At the r2SCAN level, Ru3Sn2S2 (ruthenium tin sulfide) [R-3m] shows a quadrupole coupling size (S) of 4.34 MHz and a highest NQR line (S) of 2.17 MHz.

According to r2SCAN, LaNiRhGe2 (lanthanum nickel rhodium germanide) [I-4m2] has a quadrupole coupling size (Ge) of 37.9 MHz and a highest NQR line (Ge) of 6.22 MHz.

At the r2SCAN level, BaAl3Ge (barium aluminum germanide) [I4mm] shows a quadrupole coupling size (Ge) of 8.91 MHz and a highest NQR line (Ge) of 1.49 MHz.

At the r2SCAN level, Hf6NiGa2 intermetallic [P-62m] shows a quadrupole coupling size (Ga) of 39.2 MHz and a highest NQR line (Ga) of 19.6 MHz.

At the r2SCAN level, ScMnPt2 intermetallic [I4/mmm] shows a quadrupole coupling size (Mn) of 16.1 MHz and a highest NQR line (Mn) of 4.84 MHz.

At the r2SCAN+U level, RbAlCrF6 (rubidium aluminum chromium fluoride) [Imma] shows a quadrupole coupling size (Al) of 5.32 MHz, a highest NQR line (Al) of 1.60 MHz, a field gradient Vzz (Cr) of 9.13 ×10²¹ V/m², a field gradient's asymmetry (Cr) of 0.16, a quadrupole coupling size (Cr) of 33.1 MHz and a highest NQR line (Cr) of 16.6 MHz.

At the r2SCAN+rVV10 level, CsKLiCl3 (cesium potassium lithium chloride) [Cmcm] shows a quadrupole coupling size (K) of 1.76 MHz, a highest NQR line (K) of 0.939 MHz, a field gradient Vzz (Li) of -0.091 ×10²¹ V/m², a field gradient's asymmetry (Li) of 0.15, a quadrupole coupling size (Li) of 0.088 MHz and a highest NQR line (Li) of 0.044 MHz.

According to r2SCAN, CsRbGeO3 [C2/m] has a quadrupole coupling size (Rb) of 11.3 MHz, a highest NQR line (Rb) of 5.69 MHz, a field gradient Vzz (Ge) of 13.7 ×10²¹ V/m², a field gradient's asymmetry (Ge) of 0.87, a quadrupole coupling size (Ge) of 64.9 MHz and a highest NQR line (Ge) of 10.1 MHz.